Simulation summary

1. K4RbCl5 (space group C2/m): r2SCAN+rVV10 energy above hull 4 meV/atom, cohesive energy 3.39 eV/atom, density 2.23 g/cm³